Task: estimate the r²SCAN result for a (100) slab of Zr6ZnSn [Pm-3] (outermost layer a half-occupied layer of Zr, subsurface Zr2Zn and, on the other side, outermost layer a half-occupied layer of Zr, subsurface Zr2Sn).
Answer: mean specific surface energy 1.70 J m-2 and azimuthally averaged mean surface stress (tensile > 0) 1.6 N/m